With MACE-MPA-0 (machine-learned potential), we obtain for rock salt ThN in Fm$\bar{3}$m, cubic a volume of the conventional unit cell of 139.5 Å³ and a number of atoms in the cell of 8. With r²SCAN+rVV10, we obtain for K$_{2}$YNpS$_{4}$ in P2/m, monoclinic a volume of the conventional unit cell of 210.1 Å³ and a number of formula units Z of 1. With HSE06 hybrid DFT, we obtain for ScN in P4$_{2}$/mnm, tetragonal a volume of the conventional unit cell (Z = 4) of 118.8 Å³. With BEEF-vdW, we obtain for LaAgIn5 in P4/mmm a volume of the conventional unit cell of 192.0 Å³ and a number of formula units Z of 1. With HSE03, we obtain for Hf$_{2}$S in P6$_{3}$/mmc, hexagonal a volume of the conventional unit cell (6 atoms) of 116.5 Å³. With r2SCAN meta-GGA, we obtain for BaAcAl6 in Pmm2 a volume of the conventional unit cell of 403.8 Å³, a number of formula units Z of 2 and a volume per atom of 25.24 Å³. Calculations on face-centered cubic Ru with DFT (PBE) yield a volume of the conventional unit cell of 55.18 Å³ and a number of atoms in the cell of 4. Calculations on LaPt$_{2}$Au in P4/mmm, tetragonal with r2SCAN meta-GGA yield a volume of the conventional unit cell of 78.16 Å³ and a number of atoms in the cell of 4. With PET-OMat-S+D3(BJ) (machine-learned potential), we obtain for Al$_{6}$MoO$_{12}$ in R$\bar{3}$, rhombohedral a volume of the conventional unit cell (hexagonal axes) of 519.7 Å³, a number of formula units Z of 3 and a volume per atom of 9.118 Å³. Calculations on BaYInTe$_{4}$ in Pnma, orthorhombic with r²SCAN+rVV10 yield a volume of the conventional unit cell of 961.0 Å³ and a number of formula units Z of 4. Calculations on NaFeBr$_{4}$ in P$\bar{4}$2c, tetragonal with r²SCAN+U+rVV10 yield a volume of the conventional unit cell (12 atoms) of 418.7 Å³. With rVV10, we obtain for Ti$_{2}$Ge in I4/mmm, tetragonal a volume of the conventional unit cell (Z = 2) of 98.10 Å³. With DFT (PBEsol), we obtain for GePb2C2Sn in P3m1 a volume of the conventional unit cell of 126.5 Å³ and a number of atoms in the cell of 6. Calculations on Mg$_{4}$IrPtSi$_{2}$ in P$\bar{6}$m2, hexagonal with r2SCAN meta-GGA yield a volume of the conventional unit cell (8 atoms) of 133.4 Å³. Calculations on ScAl$_{3}$O$_{6}$ in Cm, monoclinic with MACE-MPA-0 (machine-learned potential) yield a volume of the conventional unit cell (20 atoms) of 198.0 Å³. With r2SCAN meta-GGA, we obtain for LaBi$_{2}$Al$_{5}$S$_{12}$ in I4$_{1}$/acd, tetragonal a volume of the conventional unit cell (Z = 8) of 3438 Å³ and a volume per atom of 21.49 Å³. With DFT-LDA, we obtain for ZnHg$_{3}$Te$_{4}$ in Amm2, orthorhombic a volume of the conventional unit cell of 544.7 Å³ and a number of formula units Z of 2. With rSCAN, we obtain for Be4Te3S in P-43m a volume of the conventional unit cell of 163.0 Å³ and a number of formula units Z of 1. With DFT (PBEsol), we obtain for grumiplucite (HgBi$_{2}$S$_{4}$) a volume of the conventional unit cell of 694.5 Å³, a number of formula units Z of 4 and a volume per atom of 24.80 Å³. With PET-MAD-S 1.6 (machine-learned potential), we obtain for skutterudite LaOs$_{4}$P$_{12}$ a volume of the conventional unit cell of 533.5 Å³ and a number of formula units Z of 2. Calculations on Cu$_{2}$MgGeSe$_{4}$ in I$\bar{4}$2m, tetragonal with HSE06 hybrid DFT yield a volume of the conventional unit cell (Z = 2) of 366.1 Å³. With DFT (PBEsol), we obtain for SrIrIn in Pnma, orthorhombic a volume of the conventional unit cell (Z = 4) of 277.4 Å³ and a volume per atom of 23.12 Å³. Calculations on MgCd$_{5}$Si$_{6}$P$_{12}$ in P1, triclinic with HSEsol yield a volume of the conventional unit cell of 997.9 Å³ and a number of formula units Z of 2. Calculations on W2MoN3 in P-6m2 with PET-MAD-S 1.6 (machine-learned potential) yield a volume of the conventional unit cell of 60.68 Å³, a number of formula units Z of 1 and a volume per atom of 10.11 Å³.